Tl2PdTe2 (Pbam)
functional: r2SCAN+rVV10
magnetic moment per atom: 0.00 μ_B/atom

Ge2Bi5 (P21/m)
functional: r2SCAN+rVV10
magnetic moment per atom: 0.00 μ_B/atom

Ba8SrIn2 (Imm2)
functional: r2SCAN meta-GGA
magnetic moment per atom: 0.01 μ_B/atom

Th2Ni17 (P63/mmc)
functional: r2SCAN meta-GGA
magnetic moment per atom: 0.39 μ_B/atom